{"compound": "Hf4AlAsN2", "space_group": "P-6m2", "method": "r2SCAN meta-GGA", "number of 5d electrons per hafnium atom in filled states": 2.8, "barycentre of the filled part of the Hf 5d band referenced to the Fermi energy [eV]": -3.35, "number of 3p electrons per aluminum atom in filled states": 2.2, "barycentre of the filled part of the Al 3p band referenced to the Fermi energy [eV]": -2.79, "number of 4s electrons per arsenic atom in filled states": 1.4, "barycentre of the filled part of the As 4s band referenced to the Fermi energy [eV]": -11.97}
{"compound": "Nb3C2S", "space_group": "P6_3/mmc", "method": "r2SCAN meta-GGA", "number of 4d electrons per niobium atom in filled states": 4.0, "barycentre of the filled part of the Nb 4d band referenced to the Fermi energy [eV]": -4.20, "number of 2p electrons per carbon atom in filled states": 3.2, "barycentre of the filled part of the C 2p band referenced to the Fermi energy [eV]": -4.69, "number of 3p electrons per sulfur atom in filled states": 4.4, "barycentre of the filled part of the S 3p band referenced to the Fermi energy [eV]": -5.85}
{"compound": "TaNiVS4", "space_group": "Imma", "method": "r2SCAN meta-GGA", "number of 3d electrons per nickel atom in filled states": 8.8, "barycentre of the filled part of the Ni 3d band referenced to the Fermi energy [eV]": -1.78, "number of 5d electrons per tantalum atom in filled states": 3.7, "number of 3d electrons per vanadium atom in filled states": 3.8, "barycentre of the filled part of the V 3d band referenced to the Fermi energy [eV]": -1.92, "number of 3p electrons per sulfur atom in filled states": 4.6}
{"compound": "(C4H4N2)(C2I2F4)", "space_group": "P-1", "method": "r²SCAN+rVV10", "number of 5p electrons per iodine atom in filled states": 4.9, "centroid of the occupied I 5p PDOS (E_VBM = 0) [eV]": -0.93, "number of 2p electrons per fluorine atom in filled states": 5.2, "centroid of the occupied F 2p PDOS (E_VBM = 0) [eV]": -6.03}
{"compound": "Ca2Pt4InSb3", "space_group": "P-4m2", "method": "r2SCAN meta-GGA", "number of 5s electrons per antimony atom in filled states": 1.6, "barycentre of the filled part of the Sb 5s band referenced to the Fermi energy [eV]": -10.30, "number of 5p electrons per antimony atom in filled states": 3.6, "barycentre of the filled part of the Sb 5p band referenced to the Fermi energy [eV]": -4.12}
{"compound": "SrHf(AsO4)2", "space_group": "P-3", "method": "r2SCAN meta-GGA", "number of 5d electrons per hafnium atom in filled states": 1.7, "centroid of the occupied Hf 5d PDOS (E_VBM = 0) [eV]": -3.88, "number of 4s electrons per arsenic atom in filled states": 0.5, "centroid of the occupied As 4s PDOS (E_VBM = 0) [eV]": -8.46, "number of 4p electrons per arsenic atom in filled states": 1.1, "centroid of the occupied As 4p PDOS (E_VBM = 0) [eV]": -4.69}
{"compound": "C24H22CuN4O4", "space_group": "P-1", "method": "r²SCAN+rVV10", "number of 2p electrons per carbon atom in filled states": 2.7, "centroid of the occupied C 2p PDOS (E_VBM = 0) [eV]": -5.36, "number of 2p electrons per oxygen atom in filled states": 4.7, "centroid of the occupied O 2p PDOS (E_VBM = 0) [eV]": -4.69}
{"compound": "Ba5Ga2Bi5", "space_group": "C2/m", "method": "r²SCAN+rVV10", "number of 5p electrons per barium atom in filled states": 6.0, "barycentre of the filled part of the Ba 5p band referenced to the Fermi energy [eV]": -13.84, "number of 4s electrons per gallium atom in filled states": 1.5, "barycentre of the filled part of the Ga 4s band referenced to the Fermi energy [eV]": -5.60, "number of 4p electrons per gallium atom in filled states": 2.2, "number of 6s electrons per bismuth atom in filled states": 1.8}
{"compound": "YMnF5", "space_group": "C2/c", "method": "r²SCAN+U", "number of 4d electrons per yttrium atom in filled states": 0.9, "centroid of the occupied Y 4d PDOS (E_VBM = 0) [eV]": -4.96, "number of 3d electrons per manganese atom in filled states": 5.1, "centroid of the occupied Mn 3d PDOS (E_VBM = 0) [eV]": -1.78, "number of 2p electrons per fluorine atom in filled states": 5.6, "centroid of the occupied F 2p PDOS (E_VBM = 0) [eV]": -4.38}
{"compound": "C8H9F8N4NiP", "space_group": "C2/c", "method": "r²SCAN+rVV10", "number of 3d electrons per nickel atom in filled states": 8.2, "centroid of the occupied Ni 3d PDOS (E_VBM = 0) [eV]": -1.78, "number of 2p electrons per carbon atom in filled states": 2.4, "centroid of the occupied C 2p PDOS (E_VBM = 0) [eV]": -5.38, "number of 3p electrons per phosphorus atom in filled states": 0.8, "centroid of the occupied P 3p PDOS (E_VBM = 0) [eV]": -8.07}
{"compound": "Ti12IrIn3", "space_group": "P4/mmm", "method": "r2SCAN meta-GGA", "number of 5p electrons per indium atom in filled states": 2.9, "barycentre of the filled part of the In 5p band referenced to the Fermi energy [eV]": -2.46}
{"compound": "La3SnC", "space_group": "P-1", "method": "r2SCAN meta-GGA", "number of 5d electrons per lanthanum atom in filled states": 2.1, "barycentre of the filled part of the La 5d band referenced to the Fermi energy [eV]": -1.77, "number of 4f electrons per lanthanum atom in filled states": 0.2, "barycentre of the filled part of the La 4f band referenced to the Fermi energy [eV]": -1.41, "number of 5s electrons per tin atom in filled states": 1.4, "barycentre of the filled part of the Sn 5s band referenced to the Fermi energy [eV]": -6.91}
{"compound": "V5S8", "space_group": "P-1", "method": "r2SCAN meta-GGA", "number of 3d electrons per vanadium atom in filled states": 3.7, "barycentre of the filled part of the V 3d band referenced to the Fermi energy [eV]": -2.37, "number of 3p electrons per sulfur atom in filled states": 4.6, "barycentre of the filled part of the S 3p band referenced to the Fermi energy [eV]": -3.61}
{"compound": "CuZn4Al", "space_group": "Fmmm", "method": "r2SCAN meta-GGA", "number of 3d electrons per copper atom in filled states": 9.8, "barycentre of the filled part of the Cu 3d band referenced to the Fermi energy [eV]": -4.08, "number of 3d electrons per zinc atom in filled states": 10, "barycentre of the filled part of the Zn 3d band referenced to the Fermi energy [eV]": -7.74, "number of 3p electrons per aluminum atom in filled states": 3.4, "barycentre of the filled part of the Al 3p band referenced to the Fermi energy [eV]": -3.73}
{"compound": "SrIrSiO6", "space_group": "P312", "method": "r2SCAN meta-GGA", "number of 5d electrons per iridium atom in filled states": 6.1, "centroid of the occupied Ir 5d PDOS (E_VBM = 0) [eV]": -4.75, "number of 3p electrons per silicon atom in filled states": 0.8, "centroid of the occupied Si 3p PDOS (E_VBM = 0) [eV]": -5.37, "number of 2p electrons per oxygen atom in filled states": 4.9, "centroid of the occupied O 2p PDOS (E_VBM = 0) [eV]": -3.29}
{"compound": "C15H10O2", "space_group": "P-1", "method": "r²SCAN+rVV10", "number of 2p electrons per carbon atom in filled states": 2.8, "centroid of the occupied C 2p PDOS (E_VBM = 0) [eV]": -4.59, "number of 1s electrons per hydrogen atom in filled states": 0.7, "centroid of the occupied H 1s PDOS (E_VBM = 0) [eV]": -5.66, "number of 2p electrons per oxygen atom in filled states": 4.4, "centroid of the occupied O 2p PDOS (E_VBM = 0) [eV]": -4.03}